First-principles data

formula, space group, method, result
diindium trisulfide (In2S3), "Cc, monoclinic", MACE-MPA-0+D3(BJ) (machine-learned potential), unit cell volume 500.1 Å³; number of atoms in the cell 20
Ni8Ta5, "R-3m, rhombohedral", MACE-MPA-0 (machine-learned potential), volume of the unit cell (hexagonal axes) 532.1 Å³; number of atoms in the cell 39
BaSi2O2N2, "Pbcn, orthorhombic", r2SCAN+rVV10, unit cell volume 366.8 Å³; number of atoms in the cell 28; volume per atom 13.10 Å³
CdCuF4, "I4/mcm, tetragonal", r2SCAN+rVV10, conventional cell volume 288.7 Å³; number of formula units Z 4; volume per atom 12.03 Å³
Mo2SeS3, P3m1, r2SCAN+rVV10, unit cell volume 112.0 Å³; number of formula units Z 1
germanium(II) telluride (GeTe), "P2_13, cubic", r2SCAN+rVV10, cell volume (8 atoms) 218.7 Å³
GaAl3As2PSb, Pm, GFN1-xTB (tight binding), volume of the unit cell 183.4 Å³; number of formula units Z 1
Rh5Mg2GeB2, "P4/mbm, tetragonal", r²SCAN, unit cell volume 253.4 Å³; number of atoms in the cell 20; volume per atom 12.67 Å³
AuGaSTe, Cc, r²SCAN, unit cell volume (16 atoms) 420.3 Å³
Ba4Ag3Al, Pmm2, GGA-PBEsol, unit cell volume (Z = 1) 276.7 Å³; volume per atom 34.59 Å³
MoAgLiO4, "I-4, tetragonal", r²SCAN, unit cell volume 219.5 Å³; number of atoms in the cell 14
MgLiN, F-43m, GGA-PBE, volume of the unit cell 125.7 Å³; number of formula units Z 4